* Pd₆PtIn₂ (Fmmm): r²SCAN g(EF) 0.44 per eV per atom
* Cs₂ReBr₅Cl (I4mm): r2SCAN+rVV10 Néel temperature TN 9.5 K, mean-field transition temperature TMF 24 K, Curie–Weiss temperature -60 K, magnon bandwidth 7.2 meV, highest magnon speed 5.8 km/s
* MgPd₄In₃ (I4/mmm): r²SCAN Pd 4d electron count per atom (filled states) 9.4, barycentre of the filled part of the Pd 4d band referenced to the Fermi energy -3.27 eV, In 5s electron count per atom (filled states) 1.1, barycentre of the filled part of the In 5s band referenced to the Fermi energy -6.64 eV, In 5p electron count per atom (filled states) 2.2, barycentre of the filled part of the In 5p band referenced to the Fermi energy -3.63 eV
* AmGe(PO₄)₂ (C2/m): r2SCAN shifted to the HSE06 gap b-axis refractive index at 589 nm 1.89, refractive index for 589 nm light polarised at an angle of 34° to the a-axis 1.89, refractive index at 589 nm at 29° to the c axis 2.09
* YScS₃ (C2/m): DFT-LDA (remark: doubtful) average electron effective mass 0.70 m_e
* BaAg4Al (P-6m2): r²SCAN magnitude of the Al quadrupole coupling constant 2.93 MHz, highest nuclear quadrupole resonance frequency of aluminum 0.880 MHz
* 2D heterostructure MoSeTe/PtSTe: r2SCAN+rVV10 with HSE06 band edges (remark: this method failed a lab check: barrier for holes) valence band offset ΔEv (positive if lower in the top layer) 0.091 eV
* MgGa₂SiN₄ (I4̄2m): ensemble Monte Carlo (on r2SCAN's valleys corrected by HSE06) drop in electron drift velocity from its peak to its value at twice the peak field 19 %, electron peak velocity v_peak 2.55 10⁷ cm/s, electric field to reach 90% of the maximum electron drift velocity 210 kV/cm, MC-simulated electron mobility μn along the applied field 890 cm2/V·s, electron ⟨E⟩ at 300 kV/cm 0.303 eV, mean electron velocity over the first 50 nm of travel (E = 300 kV/cm) 2.51 10⁷ cm/s
* Ca3PuTi4O12 (Pm): r2SCAN+U Pu atomic magnetic moment μ(Pu) 4.41 μB
* RbSrTaO₄ (P2₁/m): HSE computed minimum direct band gap 5.55 eV, computed energy gap including spin-orbit interaction 5.53 eV, computed minimum direct band gap with spin-orbit coupling 5.54 eV
* CoPtSe4 (P2/m): r2SCAN+rVV10 (remark: without LO-TO splitting) highest-frequency Γ mode without LO–TO splitting 284 cm⁻¹
* ScNi5Si2 (Immm): r²SCAN ρλ along the worst axis 21.1 ×10⁻¹⁶ Ω m²
* Fm-3m Ac(100) on Fm-3m BaO(100): r2SCAN+rVV10 closest atomic contact across the interface 2.46 angstrom, interface dipole potential 1.85 eV
* Tl₃La₂NpSe₆ (C2/m): r2SCAN+rVV10 b-axis hole effective mass 7.5 m_e, hole effective mass at 6° from the a axis 9.2 m_e
* PbEu(OH)₂Br₂ (Cm): r²SCAN energy above hull (E_hull) 0.0 meV/atom, cohesive energy per atom 3.92 eV/atom, mass density 5.98 g/cm3, E_form (SOC) -1.627 eV/atom
* HfTi₂Zn₃ (P4/mmm): GGA-PBEsol lowest ω_opt(Γ) (< 0 if imaginary) 100.2 cm⁻¹
* VGaAl₂ (I4̄m2): r²SCAN ρλ along the worst axis 155 ×10⁻¹⁶ Ω m²
* ThOs2B2 (Fddd), 189Os Mössbauer spectrum: r²SCAN Os Mössbauer isomer shift with respect to the ¹⁸⁹Ir source -0.85 mm/s
* KH3N3C3O3Cl (R3m): r²SCAN lowest ω_opt(Γ) (< 0 if imaginary) 35.42 cm⁻¹, average electronic part of the relative permittivity 2.138, mean long-wavelength refractive index 1.462, birefringence Δn (ne − no) -0.192
* CoZn3 (P63/mmc): r²SCAN imaginary dielectric function ε2 (interband only) at 0.5 eV 87, imaginary dielectric function ε2 (interband only) at 0.75 eV 46, imaginary dielectric function ε2 (interband only) at 1 eV 63, imaginary dielectric function ε2 (interband only) at 1.25 eV 38, imaginary dielectric function ε2 (interband only) at 1.5 eV 31, imaginary dielectric function ε2 (interband only) at 2 eV 21
* Y2Fe3Si5 (Ibam): r²SCAN formation enthalpy -0.55 eV/atom
* Hg₂TlBr (Cmcm): r2SCAN+rVV10 Hg 5d electron count per atom (filled states) 10, barycentre of the filled part of the Hg 5d band referenced to the Fermi energy -6.96 eV, Tl 6s electron count per atom (filled states) 1.9, barycentre of the filled part of the Tl 6s band referenced to the Fermi energy -5.17 eV, Tl 6p electron count per atom (filled states) 1.1, Br 4p electron count per atom (filled states) 5.4
* C₁₅H₁₇CuN₅O (P2₁): r2SCAN+rVV10 Cu atomic magnetic moment μ(Cu) 0.59 μB, O atomic magnetic moment μ(O) 0.06 μB
* V₆SiSb (Pm3̄): r²SCAN electric field gradient (EFG) Vzz at vanadium nuclei -1.72 ×10²¹ V/m², vanadium electric field gradient (EFG) asymmetry parameter 0.71, magnitude of the V quadrupole coupling constant 2.16 MHz, highest nuclear quadrupole resonance frequency of vanadium 0.438 MHz, electric field gradient (EFG) Vzz at silicon nuclei 0.00 ×10²¹ V/m², electric field gradient (EFG) Vzz at antimony nuclei 0.00 ×10²¹ V/m²
* IrIn₄S₂ (C2/m): r2SCAN+rVV10 hyperbolic bandwidth 0.22 eV, absorptive part ε2 of the interband dielectric function averaged from 800 to 2500 nm 13
* ScAs₃S₆ (P1): r2SCAN+rVV10 formation enthalpy -0.64 eV/atom
* Ag₃CrS₄ (I4̄2m): r²SCAN rigidity modulus 9.9 GPa, elastic modulus (E) 28.3 GPa, Poisson's ratio (μ) 0.42, mass density 4.80 g/cm3, B 62.2 GPa, elastic anisotropy index Aᵁ 0.02
* C2Br6Zn (P21/c), at 2 GPa: rVV10 reciprocal of the direction-averaged inverse hole effective mass 0.899 m_e
* K3HoV2O8 (P-3m1), holes: r2SCAN+SOC 300 K Seebeck coefficient when doped to 1e+18 carriers per cubic centimeter 763 μV/K, 300 K Seebeck coefficient when doped to 1e+19 carriers per cubic centimeter 565 μV/K, 300 K Seebeck coefficient when doped to 1e+20 carriers per cubic centimeter 367 μV/K, 300 K Seebeck coefficient when doped to 1e+21 carriers per cubic centimeter 173 μV/K
* Hf₃NiRh₂InAl₂ (Amm2): r²SCAN absorptive part ε2 of the interband dielectric function averaged from 800 to 2500 nm 26
* MgZnSSe (R3m), +2% biaxial strain in the (10-10) plane: AM05 volume per atom 23.4 Å³/atom
* amorphous Si55Zn34P11 oxide: r2SCAN with HSE06's shift (remark: a learned potential made the glass) computed Tauc optical gap 5.076 eV, real part of the refractive index at 633 nm 1.565